Simulation summary

MgAu₃Zn₄ (Immm) by DFT-r2SCAN → mean atomic volume 15.7 Å3/atom
NbV₃Ga₂ (C2/m) by DFT-r2SCAN → electron occupation of the 4d subshell per niobium atom 4.4, Nb 4d-band center vs. E_F (occupied states) -2.08 eV, electron occupation of the 3d subshell per vanadium atom 3.9, V 3d-band center vs. E_F (occupied states) -1.45 eV, electron occupation of the 4s subshell per gallium atom 1.1, Ga 4s-band center vs. E_F (occupied states) -7.13 eV